1. monoclinic GaCd2AgS4 (No. 6): PET-MAD-S 1.6 (machine-learned potential) unit cell volume (Z = 1) 190.1 Å³
2. As2TeSeS (P21/c): r2SCAN+rVV10 volume of the unit cell (Z = 4) 541.4 Å³
3. L12 Mn3Sb: MACE-MPA-0 (machine-learned potential) unit cell volume 56.31 Å³, number of formula units Z 1
4. hexagonal GaPO4 (No. 180): MACE-MPA-0 (machine-learned potential) unit-cell volume 279.6 Å³, number of formula units Z 3
5. trirutile-type Ta2MgO6: r2SCAN+D4 cell volume 203.9 Å³, number of formula units Z 2
6. monoclinic YbBrCl2 (No. 12): r2SCAN+rVV10 volume of the unit cell 477.9 Å³, number of atoms in the cell 16
7. Co2Pt5RuSi8 (Cm): DFT (PBEsol) conventional cell volume (Z = 2) 442.0 Å³, volume per atom 13.81 Å³
8. orthorhombic SiSn (No. 38): GFN1-xTB (tight binding) (remark: doubtful: it relaxed to a cell whose proportions differ from the given one's by over 8%) unit cell volume 302.2 Å³, number of formula units Z 8
9. rhombohedral PdP2 (No. 148): DFT (r2SCAN) conventional cell volume (hexagonal axes, Z = 9) 495.5 Å³
10. orthorhombic AlY3N4 (No. 29): DFT (r2SCAN) volume of the conventional unit cell 878.1 Å³, number of atoms in the cell 64
11. orthorhombic Ga3In2Sb5 (No. 44): DFT (r2SCAN) unit cell volume (20 atoms) 625.8 Å³
12. W2CoPt (Pmm2): DFT (r2SCAN) cell volume 56.85 Å³, number of atoms in the cell 4
13. tetragonal HgKRbO2 (No. 107): PET-OMAD-S+D3(BJ) (machine-learned potential) unit cell volume (Z = 2) 213.6 Å³
14. BaMg2La (Fm-3m): SevenNet-0 (machine-learned potential) unit cell volume 575.1 Å³, number of atoms in the cell 16
15. tetragonal MnZn2O4 (No. 91): PBE+U volume of the conventional unit cell (Z = 4) 303.8 Å³
16. zinc-blende SiGe: PBEsol+SOC unit cell volume 171.9 Å³, number of formula units Z 4
17. cubic Ag4MgSr (No. 216): DFT (r2SCAN) unit cell volume 517.7 Å³, number of formula units Z 4, volume per atom 21.57 Å³
18. trigonal AlGaPSb (No. 156): rVV10 cell volume V 103.4 Å³, number of atoms in the cell 4
19. hexagonal Cu3Ca3As2Sb (No. 189): DFT (PBEsol) cell volume V (9 atoms) 172.5 Å³, volume per atom 19.17 Å³
20. BaSrNb2O6 (P4/mmm): PET-OMat-S (machine-learned potential) unit cell volume 139.9 Å³, number of atoms in the cell 10, volume per atom 13.99 Å³
21. monoclinic Fe2YbO4 (No. 12): DFT (r2SCAN) volume of the conventional unit cell (14 atoms) 168.4 Å³
22. Ta5Ga2Si (I4/mcm): DFT (r2SCAN) volume of the conventional unit cell 522.9 Å³, number of atoms in the cell 32
23. rhombohedral Sb3Al2P3As2 (No. 160): DFT (r2SCAN) volume of the conventional unit cell (hexagonal axes, 30 atoms) 851.2 Å³
24. trigonal GaSrSiH (No. 156): SevenNet-l3i5 (machine-learned potential) cell volume 75.53 Å³, number of atoms in the cell 4